Ga5Al3As8 [Amm2] | r2SCAN | unit cell volume: 730.1 Å³ | number of formula units Z: 2 | volume per atom: 22.82 Å³
LuHf2Os6 [R-3m] | r2SCAN | unit cell volume (hexagonal axes, 54 atoms): 905.0 Å³
Hg2Zn2Sb2BrCl [P3m1] | PBEsol | cell volume: 241.0 Å³ | number of formula units Z: 1
ZrTiCoPd [P4mm] | BEEF-vdW | volume of the conventional unit cell (Z = 1): 63.80 Å³